Simulation summary

According to SCAN, TaN (P63/mmc, hexagonal) (at 1.5 GPa) has a calculated electronic band gap of 0.00 eV. Experiment gives TaN (ε, hexagonal, P-62m) at ambient pressure a band gap of 0 eV (a metal, no gap).

At the hybrid DFT (HSE06) level, K4(O2)F6 (P-1, triclinic) shows a calculated electronic band gap of 1.42 eV.

According to rev-vdW-DF2, WPd3 (I4/mmm, tetragonal) has a calculated electronic band gap of 0.00 eV.

According to TASK, AgHgZnInSeS3 (P1, triclinic) has a calculated electronic band gap of 1.38 eV.

According to DD-r2SCANH, cubic perovskite SrSnO3 has a calculated electronic band gap of 4.30 eV. In the lab, SrSnO3 (orthorhombic perovskite, Pnma) shows a band gap of 4.27 eV (indirect).

At the hybrid DFT (HSE06) level, LaRu2GeSi (I4mm, tetragonal) (on the lattice of LaCo2GeSi) shows a calculated electronic band gap of 0.00 eV.

According to DFT (r2SCAN), IrSi (Pm-3m) (on the lattice of CoSi) has a calculated electronic band gap of 0.00 eV.

At the hybrid DFT (HSE06) level, a (010)-oriented MgBi2O4 surface (C2/m, monoclinic) (6.7 Å film) shows a calculated electronic band gap of 3.39 eV.

At the HISS level, a slab model of the (110) surface of Ca4ZrPd5 (about 10 Å thick ({110} on the underlying cubic axes), with Cd for the outermost Ca) shows a calculated electronic band gap of 0.00 eV.

According to GW (G₀W₀@r2SCAN), ZnGaON (Pca21, orthorhombic) has a calculated electronic band gap of 3.01 eV.

At the hybrid DFT (HSE06) level, LiFeP3O9 (P212121, orthorhombic) shows a calculated electronic band gap of 4.20 eV.

At the PBE0 level, SrBi2O6 (P-31m, trigonal) (at 9 GPa) shows a calculated electronic band gap of 3.67 eV. In experiments on SrBi2O6 (P-31m) at ambient pressure, the optical gap is 2.0 eV (diffuse reflectance).

According to DFT (r2SCAN), CoPtAs (P4/nmm, tetragonal) (on the lattice of CoNiAs) has a calculated electronic band gap of 0.00 eV.

At the DFT-PBEsol level, Nb4V2C3 (P31m, trigonal) shows a calculated electronic band gap of 0.00 eV.

At the DFT (r2SCAN) level, SrPrCuSe2S (Cmcm, orthorhombic) (remark: 4f levels left out) shows a calculated electronic band gap of 1.25 eV.

According to hybrid DFT (HSE06), FePb2C6As6 (P-31m, trigonal) has a calculated electronic band gap of 0.00 eV.

According to DFT (r2SCAN), BaAl2ZrO6 (R32) has a calculated electronic band gap of 3.55 eV.

According to GW (G₀W₀@PBEsol), CsRb2TaTe4 (I-42m, tetragonal) has a calculated electronic band gap of 2.64 eV.

According to hybrid DFT (HSE06), Fr2TlCuI6 (Fm-3m) has a calculated electronic band gap of 0.00 eV.

According to hybrid DFT (HSE06), LaNi2SiH (Cmcm, orthorhombic) has a calculated electronic band gap of 0.00 eV.

At the hybrid DFT (HSE06) level, Li2ScInO4 (P2/m, monoclinic) shows a calculated electronic band gap of 5.03 eV.

At the optB88-vdW level, ordered In0.75Ga0.25N (R-3m, rhombohedral) shows a calculated electronic band gap of 0.41 eV.

At the hybrid DFT (HSE06) level, Ca4Ni4Si3Ge (R3, rhombohedral) shows a calculated electronic band gap of 0.00 eV.

According to TASK, AlBN2 (P-4m2) (at 10 GPa) has a calculated electronic band gap of 4.23 eV.